DFT results

We ran HSE06 on La2WO6 (space group P212121) and found that its computed band gap E<sub>g</sub> is 4.71 eV.